Computed values

Q: What does r²SCAN give for nickel aluminum oxide [P4$_{1}$22]?
A: The unit cell volume is 259.0 Å³ and the number of formula units Z is 4.

Q: What does r²SCAN+D3(BJ) give for Sn$_{3}$TeS$_{2}$Se$_{3}$ [P3m1]?
A: The unit cell volume (Z = 1) is 235.3 Å³.

Q: What does PBE give for GeBi$_{2}$Te$_{4}$ [I-4m2]?
A: The unit cell volume (14 atoms) is 476.5 Å³.

Task: estimate the EAM (force field) result for CoPd$_{3}$Ni$_{4}$ [P4/mmm].
Answer: unit cell volume (8 atoms) 101.0 Å³

Q: What does PBEsol give for ZnHg$_{3}$S$_{4}$ [R3m]?
A: The unit cell volume (hexagonal axes, 24 atoms) is 569.7 Å³.

Q: What does PET-OMAD-S (machine-learned potential) give for CZGS [C2]?
A: The unit cell volume is 290.8 Å³, the number of atoms in the cell is 16 and the volume per atom is 18.17 Å³.

Q: What does r²SCAN give for KCN [Pmmn]?
A: The unit cell volume is 135.0 Å³ and the number of formula units Z is 2.

Task: estimate the r²SCAN result for AgHg$_{2}$GaS$_{4}$ [I-42m].
Answer: unit cell volume (16 atoms) 380.3 Å³ and volume per atom 23.77 Å³

Task: estimate the r²SCAN result for MnFe$_{14}$Co [Cmmm].
Answer: unit cell volume 380.2 Å³, number of atoms in the cell 32 and volume per atom 11.88 Å³

Q: What does PBEsol give for LaY$_{3}$Ni$_{4}$O$_{10}$ [Pm]?
A: The unit cell volume is 208.7 Å³ and the number of formula units Z is 1.

Q: What does r²SCAN+rVV10 give for protactinium pentachloride [C2/c]?
A: The unit cell volume (Z = 4) is 717.1 Å³.

Q: What does GAM give for PtSn$_{3}$S$_{8}$ [R-3m]?
A: The unit cell volume (hexagonal axes, Z = 3) is 858.0 Å³.

Q: What does MACE-MPA-0 (machine-learned potential) give for Au$_{2}$CdSiSe$_{4}$ [I-4]?
A: The unit cell volume (16 atoms) is 419.1 Å³ and the volume per atom is 26.19 Å³.

Q: What does HSE06 give for lead tetrafluoride [I4/mmm]?
A: The unit cell volume (10 atoms) is 158.8 Å³ and the volume per atom is 15.88 Å³.

Task: estimate the r²SCAN result for TiRh$_{4}$In$_{2}$Ga [P4/mmm].
Answer: unit cell volume 122.7 Å³ and number of formula units Z 1

Q: What does r²SCAN give for PdPbSb [F-43m]?
A: The unit cell volume (Z = 4) is 297.5 Å³.

Task: estimate the PBEsol result for Ru$_{2}$Cu$_{2}$Co [Immm].
Answer: unit cell volume 120.5 Å³ and number of atoms in the cell 10

Task: estimate the r²SCAN+rVV10 result for SnSiTe$_{3}$ [P-31m].
Answer: unit cell volume (10 atoms) 316.1 Å³

Task: estimate the LDA result for molybdenum monoarsenide [P-6m2].
Answer: unit cell volume 31.08 Å³ and number of formula units Z 1

Q: What does r²SCAN give for Au5In [P-6m2]?
A: The unit cell volume is 110.2 Å³, the number of formula units Z is 1 and the volume per atom is 18.36 Å³.

Task: estimate the HSE06+D3 result for CH$_{2}$ClI [Pna2$_{1}$].
Answer: unit cell volume (Z = 8) 848.0 Å³

Q: What does SevenNet-0 (machine-learned potential) give for silicon carbide [P3m1]?
A: The unit cell volume is 64.26 Å³ and the number of formula units Z is 3.

Task: estimate the PBE+D3 result for CsCl-type MgAg.
Answer: unit cell volume 34.94 Å³ and number of atoms in the cell 2

Q: What does r²SCAN+rVV10 give for Li$_{2}$Sn$_{3}$O$_{7}$ [P-1]?
A: The unit cell volume (24 atoms) is 284.6 Å³.